According to r²SCAN, RbTcH2Cl8 (space group P-1) has a Curie point temperature of 105 K, a magnetic transition temperature from mean-field theory (MFT) of 199 K, a θ_CW of 199 K and a bandwidth of the spin-wave dispersion of 98 meV.
According to r²SCAN, Tutton salt Tl2Mg(SeO4)2·6H2O has a c_v at 298 K of 0.533 J g⁻¹ K⁻¹.
According to r²SCAN, Fe2Ge3 (space group R-3c) has a cell volume per atom of 15.6 A^3/atom.
At the dielectric-dependent PBE0 level, a-Al0.9Zn0.1O1.45/4H-SiC (remark: a learned potential made the glass) shows a calculated E_g,ins of 6.820 eV.
At the r²SCAN+rVV10 level, hexagonal Al5C3N (0001) on a rhombohedral MgTiO3 (0001) substrate shows a work per unit area to separate the interface into two free surfaces of 0.92 J/m^2, a shortest nearest-neighbor distance across the interface of 2.05 Å and an interfacial dipole of 0.85 eV.
At the HSE06 level, InGa3PSb2As (space group Pmm2) (-2% uniaxial strain along [001]) shows a frequency of the lowest Γ-point optical mode (negative values denote imaginary frequencies) of 58.71 1/cm.
According to r²SCAN, Ag5SbSe4 (space group Immm) has a cell volume per atom of 23.7 A^3/atom.
At the r²SCAN level, MgTi2CoIr2Al2 (space group P-4m2) shows a D(E_F) of 0.42 per eV per atom.
According to r²SCAN, WFeRu2 (space group P4/mmm) has a mean imaginary dielectric constant ε₂ due to interband transitions at wavelengths of 800 to 2500 nm of 57.
According to HSE12s, U2W(100) (space group I4/mmm) (5.1 Å thick film) has a calculated band-gap energy of 0.00 eV.
According to r²SCAN+DMFT at 600 K with a fixed double counting, MoCrNi6 (space group P4/mmm) (double counting: fixed, bands: r2scan, kelvin: 600) has a proportion of states on the magnetic ions at the poorer edge of the DMFT band gap, defined as 0 if the gap is absent or set by a broad band of 0.00 %.
At the r²SCAN+rVV10 level, BiSc3Te2 (space group Cmcm) shows a shear modulus G of 40 GPa and a modulus of elasticity of 100 GPa.
According to r²SCAN, La2MnNi9 (space group P4/mmm) has a La 5d PDOS at E_F (states/eV/La atom) of 0.32, a La 4f PDOS at E_F (states/eV/La atom) of 0.034, a Mn 3d PDOS at E_F (states/eV/Mn atom) of 0.30 and a Ni 3d PDOS at E_F (states/eV/Ni atom) of 0.58.
According to HSE06, a N-on-O substitution adjacent to a Mg vacancy defect in B1 MgO (remark: N_O–v_Mg can rearrange into a lower defect) has a (+/−) CTL above the VBM of 2.01 eV, a (+/−) CTL below the CBM of 4.53 eV, a (−/2−) CTL above the VBM of 2.25 eV, a (−/2−) CTL below the CBM of 4.29 eV, a (2−/3−) CTL above the VBM of 4.38 eV and a (2−/3−) CTL below the CBM of 2.16 eV.
At the HSE12s level, PtF3 (space group R-3c) (remark: doubtful: it relaxed to a cell whose proportions differ from the given one's by over 8%) shows a cell volume per atom of 15.9 A^3/atom.
According to r²SCAN, Cr4GaB4 (space group Immm) has a cell volume per atom of 9.3 A^3/atom.
When HfO2 (phase not stated) is measured, the thermal conductivity is 1.7 W/(m K) (typical insulator ceramic). At the r²SCAN level, orthorhombic-I HfO2 (at 300 kelvin) shows a lattice thermal conductivity of 15 W m-1 K-1, an isotopically pure lattice thermal conductivity of 15 W m-1 K-1, a lattice thermal conductivity including grain-boundary scattering (100 nm grains) of 8.3 W m-1 K-1, a lattice thermal diffusivity α_L of 5.2 mm²/s, a C_V per unit volume of 2.83 MJ/(m³ K) and a heat-capacity-weighted relative anharmonic linewidth (% of phonon frequency) of 1.4.
At the PBEsol+SOC level, EuAuGe (space group P-6m2) shows a total magnetic moment per atom of 2.26 μ_B/atom.
According to r²SCAN, VNi6Cu (space group P-6m2) has a D(E_F) of 0.80 per eV per atom.
At the r²SCAN shifted to the HSE06 gap level, AgBiPdF6 (space group P4_2nm) shows a direct-transition absorption onset at α = 1 × 10⁴ cm⁻¹ of 3.11 eV, a calculated offset of the absorption onset above the band gap of 0.04 eV, a direct-transition absorption onset at α = 10 × 10⁴ cm⁻¹ of 3.23 eV, an absorption coefficient at 589 nm from direct transitions of 0.00 per μm and a limiting efficiency of a 0.5-micrometre-thick solar cell based on the direct absorption spectrum of 3.4 %.
At the r²SCAN level, Dy2Al (space group Pnma) shows a D(E_F) of 0.75 per eV per atom.
At the r²SCAN with hybrid band edges level, amorphous SiZrO4 on InP (remark: a learned potential made the glass; this method failed its lab check) shows a conduction-edge offset (SiZrO4 relative to InP) of 2.894 eV and a valence-edge offset (hole barrier) of 3.085 eV.
According to PBEsol+D3(BJ), Sn substituting for Si in Ba2SiSe4 (space group P21/m) (1 in 4) has a calculated maximum bandgap in the neighbourhood of the Fermi energy of 1.885 eV and a calculated occupied-unoccupied gap of 1.885 eV.
According to HSE06+D3, PbFCl-type SrClF has a calculated E_g (direct) of 7.29 eV.